PdCu3Ga8 (Pm-3m) by r2SCAN -> energy above hull 0.0 meV/atom, cohesive energy 3.40 eV/atom, states at Fermi level 0.29 per eV per atom, unenhanced Sommerfeld coefficient 8.2 mJ/(mol K²), density 7.30 g/cm³
AgMg2InSe4 (I-42m, no. 121) by r²SCAN+rVV10 -> vibrational entropy (50 K) 54.4 J/(mol K), vibrational entropy (100 K) 124.8 J/(mol K), vibrational entropy (200 K) 232.0 J/(mol K), vibrational entropy (298 K) 304.8 J/(mol K), vibrational entropy (600 K) 440.0 J/(mol K), vibrational entropy (1000 K) 540.8 J/(mol K)